DFT results

r²SCAN gives BaSrCa (space group P3m1, No. 156) a unit cell volume of 162.2 Å³ and a number of atoms in the cell of 3.
PBE+D3 gives Bi₂Sb₂S₃Se₃ (space group P1, No. 1) a unit cell volume of 267.3 Å³ and a number of atoms in the cell of 10.
GGA-PBE gives Ru (space group Fm-3m) a unit cell volume of 54.89 Å³, a number of atoms in the cell of 4 and a volume per atom of 13.72 Å³.
r²SCAN predicts that Y₂CoSe (space group Cmcm, No. 63) has a unit cell volume of 365.0 Å³ and a number of atoms in the cell of 16.
LC-ωPBE gives Hg3SeTe2 (space group C2) a unit cell volume of 363.3 Å³ and a number of formula units Z of 2.
r2SCAN+SOC predicts that CuPd₃ (space group I4/mmm, No. 139) has a unit cell volume of 113.2 Å³, a number of formula units Z of 2 and a volume per atom of 14.15 Å³.
r2SCAN+rVV10 predicts that Zn₂GaAsTe₂ (space group Pmn2₁, No. 31) has a unit cell volume (12 atoms) of 313.2 Å³ and a volume per atom of 26.10 Å³.
r2SCAN+rVV10 predicts that La8Ge3Te4S (space group R-3m) has a unit cell volume (hexagonal axes) of 1522 Å³ and a number of atoms in the cell of 48.